Simulation summary

formula	symmetry	functional	result
CdZnGe2Bi4	I-4	DFT (PBEsol)	cell volume 522.6 Å³; number of formula units Z 2
Sr2TiRuO6	Fm-3m	HSEsol	cell volume 463.1 Å³; number of formula units Z 4
Hg2CdO2	C2/m	r²SCAN+rVV10	cell volume (10 atoms) 164.6 Å³
Sn3Cd3S4Se2	C2/m	DFT (PBEsol)	cell volume 544.6 Å³; number of formula units Z 2
GePbC	P3m1	PET-OMat-S (machine-learned potential)	cell volume 123.3 Å³; number of formula units Z 2
hcp Os	-	DFT (LDA)	cell volume (2 atoms) 27.39 Å³; volume per atom 13.69 Å³
Ruddlesden-Popper TiSr2O4	I4/mmm	r²SCAN+D3(BJ)-ATM	cell volume 188.8 Å³; number of atoms in the cell 14
NiTa3	Pm-3n	AM05	cell volume (Z = 2) 127.5 Å³
Ni2RhSc3	P4/mmm	rev-vdW-DF2	cell volume (Z = 1) 95.13 Å³
CuKAs	P63/mmc	DFT (LDA)	cell volume 138.0 Å³; number of atoms in the cell 6
ZrSrO3	Cmcm	rigid-ion Morse (force field)	cell volume (Z = 8) 563.0 Å³
GeSe2	I-42d	DFT (PBEsol)	cell volume 322.0 Å³; number of atoms in the cell 12; volume per atom 26.83 Å³